Formula & Symmetry & Functional & Result \\
\hline
YRh$_4$Bi & F$\bar{4}$3m, #216 & r²SCAN & unscreened free-electron (Drude) plasma energy 3.69 eV; energy of the lowest plasmon mode 10.54 eV; negative of the ratio of the real to the imaginary part of the permittivity at 633 nm 0.53; total solar absorptance of an opaque surface 33 %; daylight transmission at 10 nm thickness 20 %; average imaginary part of the interband relative permittivity (800–2500 nm) 73 \\
TiNb$_2$Zn & P4mm, #99 & r²SCAN & unscreened free-electron (Drude) plasma energy 3.94 eV; lowest principal unscreened plasma frequency 3.04 eV; energy of the lowest plasmon mode 18.70 eV; negative of the ratio of the real to the imaginary part of the permittivity at 633 nm 0.13; total solar absorptance of an opaque surface 37 %; daylight transmission at 10 nm thickness 19 % \\
dysprosium iron boride (DyFe₂B₂) & I4/mmm, tetragonal & r²SCAN & unscreened free-electron (Drude) plasma energy 3.60 eV; lowest principal unscreened plasma frequency 3.35 eV; energy of the lowest plasmon mode 15.58 eV; total solar absorptance of an opaque surface 47 %; daylight transmission at 10 nm thickness 25 %; hyperbolic bandwidth 0.00 eV \\
Y$_2$Rh$_2$Cu & C2/c, #15 & r²SCAN & unscreened free-electron (Drude) plasma energy 3.36 eV; lowest principal unscreened plasma frequency 3.10 eV; energy of the lowest plasmon mode 11.59 eV; total solar absorptance of an opaque surface 44 %; daylight transmission at 10 nm thickness 23 %; hyperbolic bandwidth 0.00 eV \\
TiV$_8$W$_3$ & P3m1, #156 & r²SCAN & unscreened free-electron (Drude) plasma energy 3.18 eV; lowest principal unscreened plasma frequency 2.16 eV; energy of the lowest plasmon mode 21.44 eV; total solar absorptance of an opaque surface 39 %; daylight transmission at 10 nm thickness 12 %; hyperbolic bandwidth 0.00 eV \\
AgZn$_{14}$Ga & Amm2, #38 & r²SCAN & unscreened free-electron (Drude) plasma energy 7.87 eV; lowest principal unscreened plasma frequency 7.24 eV; energy of the lowest plasmon mode 12.01 eV; negative of the ratio of the real to the imaginary part of the permittivity at 633 nm 0.65; total solar absorptance of an opaque surface 21 %; daylight transmission at 10 nm thickness 8 % \\
Ti$_4$PdAg & P4/mmm, #123 & r²SCAN & unscreened free-electron (Drude) plasma energy 3.36 eV; lowest principal unscreened plasma frequency 3.27 eV; energy of the lowest plasmon mode 11.59 eV; negative of the ratio of the real to the imaginary part of the permittivity at 633 nm 0.03; total solar absorptance of an opaque surface 40 %; daylight transmission at 10 nm thickness 16 % \\
CaNiAl$_6$ & P4/mmm, #123 & r²SCAN & unscreened free-electron (Drude) plasma energy 5.25 eV; lowest principal unscreened plasma frequency 4.71 eV; energy of the lowest plasmon mode 14.69 eV; total solar absorptance of an opaque surface 40 %; daylight transmission at 10 nm thickness 18 %; hyperbolic bandwidth 0.00 eV \\
La5ZnAl4 & P4/mmm & r²SCAN & unscreened free-electron (Drude) plasma energy 3.04 eV; lowest principal unscreened plasma frequency 2.88 eV; energy of the lowest plasmon mode 11.94 eV; negative of the ratio of the real to the imaginary part of the permittivity at 633 nm 0.12; total solar absorptance of an opaque surface 39 %; daylight transmission at 10 nm thickness 17 % \\
VRu$_2$Pt & P4/mmm, #123 & r²SCAN & unscreened free-electron (Drude) plasma energy 5.92 eV; lowest principal unscreened plasma frequency 5.30 eV; energy of the lowest plasmon mode 12.32 eV; negative of the ratio of the real to the imaginary part of the permittivity at 633 nm 0.06; total solar absorptance of an opaque surface 29 %; daylight transmission at 10 nm thickness 7 % \\
MnP-type RhSb & - & r²SCAN & unscreened free-electron (Drude) plasma energy 3.58 eV; lowest principal unscreened plasma frequency 3.37 eV; energy of the lowest plasmon mode 19.89 eV; total solar absorptance of an opaque surface 50 %; daylight transmission at 10 nm thickness 25 %; hyperbolic bandwidth 0.00 eV \\
EuRh$_3$C & Pm$\bar{3}$m, #221 & r²SCAN & unscreened free-electron (Drude) plasma energy 3.02 eV; energy of the lowest plasmon mode 12.03 eV; total solar absorptance of an opaque surface 47 %; daylight transmission at 10 nm thickness 18 %; average imaginary part of the interband relative permittivity (800–2500 nm) 20 \\
La5PtAg4 & P4/mmm & r²SCAN & unscreened free-electron (Drude) plasma energy 4.30 eV; lowest principal unscreened plasma frequency 3.76 eV; energy of the lowest plasmon mode 10.64 eV; negative of the ratio of the real to the imaginary part of the permittivity at 633 nm 0.08; total solar absorptance of an opaque surface 42 %; daylight transmission at 10 nm thickness 33 % \\
C15 titanium diberyllide & - & r²SCAN & unscreened free-electron (Drude) plasma energy 3.67 eV; energy of the lowest plasmon mode 18.06 eV; total solar absorptance of an opaque surface 42 %; daylight transmission at 10 nm thickness 23 %; average imaginary part of the interband relative permittivity (800–2500 nm) 38 \\
Ba$_2$GaSb$_2$ & C2/m, #12 & r2SCAN+rVV10 & unscreened free-electron (Drude) plasma energy 2.02 eV; lowest principal unscreened plasma frequency 0.94 eV; energy of the lowest plasmon mode 10.45 eV; total solar absorptance of an opaque surface 64 %; daylight transmission at 10 nm thickness 35 %; hyperbolic bandwidth 0.23 eV \\
TiTaGaC & P6$_3$mc, #186 & r²SCAN & unscreened free-electron (Drude) plasma energy 3.69 eV; energy of the lowest plasmon mode 19.40 eV; total solar absorptance of an opaque surface 48 %; daylight transmission at 10 nm thickness 26 %; hyperbolic bandwidth 0.00 eV; average imaginary part of the interband relative permittivity (800–2500 nm) 27 \\
PdPt$_3$In$_2$Te$_6$ & P$\bar{3}$m1, #164 & r2SCAN+rVV10 & unscreened free-electron (Drude) plasma energy 3.37 eV; lowest principal unscreened plasma frequency 2.62 eV; energy of the lowest plasmon mode 16.92 eV; total solar absorptance of an opaque surface 42 %; daylight transmission at 10 nm thickness 19 %; hyperbolic bandwidth 0.00 eV \\
La6RhIrIn2 & R-3 & r²SCAN & unscreened free-electron (Drude) plasma energy 2.66 eV; energy of the lowest plasmon mode 10.99 eV; negative of the ratio of the real to the imaginary part of the permittivity at 633 nm 0.14; total solar absorptance of an opaque surface 44 %; daylight transmission at 10 nm thickness 26 %; hyperbolic bandwidth 0.00 eV \\
AgZn$_2$Ga & R3m, #160 & r²SCAN & unscreened free-electron (Drude) plasma energy 8.65 eV; lowest principal unscreened plasma frequency 8.10 eV; energy of the lowest plasmon mode 11.39 eV; negative of the ratio of the real to the imaginary part of the permittivity at 633 nm 0.89; total solar absorptance of an opaque surface 17 %; daylight transmission at 10 nm thickness 13 % \\
Cu$_7$Ag & C2/m, #12 & r²SCAN & unscreened free-electron (Drude) plasma energy 8.83 eV; lowest principal unscreened plasma frequency 8.63 eV; negative of the ratio of the real to the imaginary part of the permittivity at 633 nm 1.4; total solar absorptance of an opaque surface 18 %; daylight transmission at 10 nm thickness 41 %; average imaginary part of the interband relative permittivity (800–2500 nm) 2.0 \\
LiY4S5 & I4/m & r²SCAN & unscreened free-electron (Drude) plasma energy 4.60 eV; lowest principal unscreened plasma frequency 3.94 eV; energy of the lowest plasmon mode 2.43 eV; transparency bandwidth above the plasmon resonance 1.52 eV; negative of the ratio of the real to the imaginary part of the permittivity at 633 nm 1.9; total solar absorptance of an opaque surface 40 % \\
BaSrIn$_4$ & Imm2, #44 & r²SCAN & unscreened free-electron (Drude) plasma energy 2.36 eV; lowest principal unscreened plasma frequency 1.98 eV; energy of the lowest plasmon mode 10.62 eV; total solar absorptance of an opaque surface 42 %; daylight transmission at 10 nm thickness 14 %; hyperbolic bandwidth 0.00 eV \\
Ca$_2$Pt$_2$Si & Fdd2, #43 & r²SCAN & unscreened free-electron (Drude) plasma energy 2.81 eV; lowest principal unscreened plasma frequency 1.61 eV; energy of the lowest plasmon mode 12.91 eV; negative of the ratio of the real to the imaginary part of the permittivity at 633 nm 0.19; total solar absorptance of an opaque surface 44 %; daylight transmission at 10 nm thickness 36 % \\
Y$_2$Ag$_3$SnS$_6$ & C2/m, #12 & r²SCAN & unscreened free-electron (Drude) plasma energy 1.93 eV; lowest principal unscreened plasma frequency 1.23 eV; energy of the lowest plasmon mode 0.65 eV; interband transition threshold 0.81 eV; transparency bandwidth above the plasmon resonance 0.16 eV; total solar absorptance of an opaque surface 73 % \\
SrPt$_2$Ga & R$\bar{3}$m, #166 & r²SCAN & unscreened free-electron (Drude) plasma energy 4.22 eV; lowest principal unscreened plasma frequency 3.15 eV; energy of the lowest plasmon mode 12.41 eV; negative of the ratio of the real to the imaginary part of the permittivity at 633 nm 0.46; total solar absorptance of an opaque surface 37 %; daylight transmission at 10 nm thickness 33 % \\
YMgSn & I4/mmm, #139 & r²SCAN & unscreened free-electron (Drude) plasma energy 3.08 eV; lowest principal unscreened plasma frequency 2.10 eV; energy of the lowest plasmon mode 13.48 eV; total solar absorptance of an opaque surface 51 %; daylight transmission at 10 nm thickness 28 %; hyperbolic bandwidth 0.00 eV \\
ThAg5 & F-43m & r²SCAN & unscreened free-electron (Drude) plasma energy 3.84 eV; energy of the lowest plasmon mode 9.97 eV; negative of the ratio of the real to the imaginary part of the permittivity at 633 nm 0.46; total solar absorptance of an opaque surface 39 %; daylight transmission at 10 nm thickness 27 %; average imaginary part of the interband relative permittivity (800–2500 nm) 39 \\
La$_2$Ga$_6$Sn & P$\bar{3}$m1, #164 & r²SCAN & unscreened free-electron (Drude) plasma energy 4.66 eV; lowest principal unscreened plasma frequency 4.26 eV; energy of the lowest plasmon mode 13.31 eV; negative of the ratio of the real to the imaginary part of the permittivity at 633 nm 0.38; total solar absorptance of an opaque surface 32 %; daylight transmission at 10 nm thickness 16 % \\
Y$_2$RuGa$_8$ & P4/mmm, #123 & r²SCAN & unscreened free-electron (Drude) plasma energy 4.75 eV; lowest principal unscreened plasma frequency 3.81 eV; energy of the lowest plasmon mode 14.55 eV; negative of the ratio of the real to the imaginary part of the permittivity at 633 nm 0.17; total solar absorptance of an opaque surface 36 %; daylight transmission at 10 nm thickness 16 % \\
Sc4PNS2 & P2/m & r²SCAN & unscreened free-electron (Drude) plasma energy 3.80 eV; lowest principal unscreened plasma frequency 3.42 eV; energy of the lowest plasmon mode 11.60 eV; total solar absorptance of an opaque surface 59 %; daylight transmission at 10 nm thickness 64 %; hyperbolic bandwidth 0.00 eV \\
WAl & Fd-3m & r²SCAN & unscreened free-electron (Drude) plasma energy 3.08 eV; energy of the lowest plasmon mode 20.86 eV; negative of the ratio of the real to the imaginary part of the permittivity at 633 nm 0.17; total solar absorptance of an opaque surface 43 %; daylight transmission at 10 nm thickness 23 %; average imaginary part of the interband relative permittivity (800–2500 nm) 42 \\
Ni$_3$Bi$_4$ & C2/m, #12 & r²SCAN & unscreened free-electron (Drude) plasma energy 5.06 eV; lowest principal unscreened plasma frequency 3.88 eV; energy of the lowest plasmon mode 16.04 eV; negative of the ratio of the real to the imaginary part of the permittivity at 633 nm 0.45; total solar absorptance of an opaque surface 32 %; daylight transmission at 10 nm thickness 23 % \\